First-principles data

1. NbCl4 (C2/m), (001) surface, ending in 2 Cl over Cl: r²SCAN+rVV10 surface formation energy 0.12 J/m^2
2. C₂H₆Ag₂N₁₂ (C2/c): r²SCAN+rVV10 second-order elastic constant C11 72.0 GPa, second-order elastic constant C12 16.8 GPa, second-order elastic constant C13 24.9 GPa, second-order elastic constant C22 26.5 GPa, second-order elastic constant C23 17.3 GPa, second-order elastic constant C33 49.6 GPa
3. SeS (Fddd), (133) surface, top layer SeS, then SeS and SeS, from the bulk band edges: r²SCAN+rVV10 surface EA 3.87 eV
4. Te₂O₅ (P2₁): r²SCAN+rVV10 mass per unit volume 5.78 g/cm³, energy relative to the most stable decomposition products -1 meV/atom, cohesive energy E_c 3.81 eV per atom [measured: density 5.69 g/cm³]
5. intermetallic MgZrAgZn (F4̄3m): r2SCAN average QTAIM charge of Mg 1.56 e, average QTAIM charge of Zr 1.34 e, average QTAIM charge of Ag -1.66 e, average QTAIM charge of Zn -1.23 e
6. intermetallic MgAuAg₃ (C2/c), Cu at the Mg position, substituted fraction x = 1/6: r²SCAN+D4+SOC near-Fermi-level density of states (DOS, window half-width ≈ 0.4 eV) 0.259 states/eV per atom
7. amorphous Ge24As12Te64: r²SCAN+rVV10 (remark: a learned potential made the glass; this method failed its lab check; its conductivities tend to be low) κ_AF at room temperature 0.134 W/m·K, thermal diffusivity κ/(ρc) at room temperature 0.111 mm²/s
8. L21 AlHfNi₂: r2SCAN bulk modulus B_0 174 GPa
9. BaTiO3 (P-1): HSEsol heat of formation -3.25 eV per atom [measured: BaTiO3 (P4mm): formation enthalpy -1659.8 kJ/mol (298 K)]
10. MnSe (manganese selenide) (P6₃mc), (213̄0) surface: r2SCAN surface formation energy 0.49 J/m^2
11. V₃NbC₂P₂ (P3m1): r2SCAN second-order elastic constant C11 395 GPa, second-order elastic constant C12 120 GPa, second-order elastic constant C13 167 GPa, second-order elastic constant C33 418 GPa, second-order elastic constant C44 209 GPa, second-order elastic constant C14 -8.4 GPa
12. LuB₁₂ (lutetium boride) (Fm3̄m), lattice fixed to that of NpB₁₂: LDA+SOC near-Fermi-level density of states (DOS, window half-width ≈ 0.4 eV) 0.074 states/eV per atom